DFT results

Formula	Space group	Case	Theory	Result
C12H11N5O	P21	-	r2SCAN+rVV10	effective mass of electrons along the crystallographic b axis 9.0 mₑ; electron eff. mass (8° off the (100) normal) 29 mₑ
titanium selenide Ti2Se9	P-1	-	r2SCAN + SOC	Eg (r2SCAN+SOC) 0.77 eV
ZnSn3(P2O7)2	P21/c	-	r²SCAN	mh* along b 1.1 mₑ; hole effective mass along [100] 1.2 mₑ
erbium antimonide Er5Sb3	P63/mcm	-	r2SCAN+rVV10	Er 5d orbital occupancy per atom 2.2; mean energy of the filled erbium 5d states measured from the Fermi level -2.14 eV; Sb 5s orbital occupancy per atom 1.4; mean energy of the filled antimony 5s states measured from the Fermi level -10.14 eV; Sb 5p orbital occupancy per atom 3.7; mean energy of the filled antimony 5p states measured from the Fermi level -3.41 eV
Sc4Pt2Zn5	P2/m	-	r²SCAN	N(EF) including spin-orbit coupling 0.54 per eV per atom; cohesive energy with SOC 3.68 eV/atom
Ir-Ga-Al compound Ir3Ga2Al	P4/mmm	-	r²SCAN	orbital-resolved DOS at EF for Ir 5d (eV⁻¹ per Ir atom) 0.33; orbital-resolved DOS at EF for Ga 4s (eV⁻¹ per Ga atom) 0.057; orbital-resolved DOS at EF for Ga 4p (eV⁻¹ per Ga atom) 0.073; orbital-resolved DOS at EF for Al 3p (eV⁻¹ per Al atom) 0.062
tantalum gallium germanide Ta2GaGe	P63/mmc	-	r²SCAN	density of states within about 0.2 eV of the Fermi energy 0.544 states/eV per atom
magnesium zinc gallium germanide Mg3ZnGa3Ge2	P-62m	-	r²SCAN	λ at the reflectance dip 590 nm; reflectivity at the bottom of the spectral dip 61 %
orthorhombic CsPbBr3	-	(100) facet, top layer Br, then Cs, from the bulk band edges	r2SCAN+rVV10	surface EA 3.1 eV
La-Cu-Al compound LaCu4Al6	P-6m2	-	r²SCAN	imaginary part of the interband dielectric function at 0.5 eV 60; imaginary part of the interband dielectric function at 0.75 eV 55; imaginary part of the interband dielectric function at 1 eV 44; imaginary part of the interband dielectric function at 1.25 eV 41; imaginary part of the interband dielectric function at 1.5 eV 44; imaginary part of the interband dielectric function at 2 eV 31
ordered W0.875Mo0.125	R-3m	-	r²SCAN	bulk modulus B 314 GPa
La-Y-Ga-Al compound LaYGa2Al2	P-3m1	-	PBEsol	bulk modulus B 71 GPa